Task: estimate the SevenNet-0 (machine-learned potential) result for N3 O1 Zr4 in Cmmm.
Answer: cell volume V (Z = 2) 196.1 Å³ and volume per atom 12.25 Å³

Q: What does HSE06 give for Ge1 Si2 Ta3 Ti3 in P-62m?
A: The cell volume V is 141.9 Å³ and the number of formula units Z is 1.

Q: What does PET-MAD-S 1.6+D3(BJ) (machine-learned potential) give for the indium gallium sulfide InGaS2 in R3m?
A: The conventional cell volume (hexagonal axes) is 284.7 Å³ and the number of formula units Z is 3.

Task: estimate the r²SCAN result for the platinum nickel germanide PtNiGe2 in Pm.
Answer: cell volume V 238.8 Å³ and number of atoms in the cell 16

Task: estimate the PBEsol result for the iridium antimonide IrSb2 in Fm-3m.
Answer: cell volume 264.6 Å³, number of formula units Z 4 and volume per atom 22.05 Å³

Q: What does r²SCAN give for intermetallic Ta2IrPd6 in C2/m?
A: The conventional cell volume (18 atoms) is 274.7 Å³.

Q: What does PBEsol give for intermetallic Mg2ScAu2Ga2 in R-3m?
A: The conventional cell volume (hexagonal axes, Z = 3) is 385.5 Å³.

Task: estimate the Stillinger-Weber (force field) result for ordered Cd0.75Zn0.25S in P-4m2.
Answer: cell volume V 187.5 Å³ and number of atoms in the cell 8

Task: estimate the r2SCAN+SOC result for intermetallic Ta2WNb2 in I4mm.
Answer: conventional cell volume (Z = 2) 175.2 Å³ and volume per atom 17.52 Å³

Task: estimate the r²SCAN result for intermetallic BaRh in Cmcm.
Answer: cell volume V (Z = 4) 244.0 Å³

Task: estimate the PBE result for strontium iodide in Pnma.
Answer: unit-cell volume (12 atoms) 538.9 Å³

Q: What does r2SCAN+rVV10 give for Ag2CuAuO4 in Immm?
A: The unit-cell volume (16 atoms) is 223.2 Å³ and the volume per atom is 13.95 Å³.

Q: What does SevenNet-l3i5 (machine-learned potential) give for intermetallic Mo2Ni7 in C2/m?
A: The conventional cell volume (Z = 2) is 211.2 Å³.

Task: estimate the r2SCAN+rVV10 result for LiGaPo2 in I-42d.
Answer: cell volume (Z = 4) 518.4 Å³

Task: estimate the r2SCAN+rVV10 result for the terbium tin selenide Tb2SnSe4 in P2/m.
Answer: unit cell volume 202.3 Å³ and number of formula units Z 1

Q: What does r2SCAN+U give for the barium lead iron oxide BaPbFe4O8 in P312?
A: The conventional cell volume (Z = 1) is 221.6 Å³.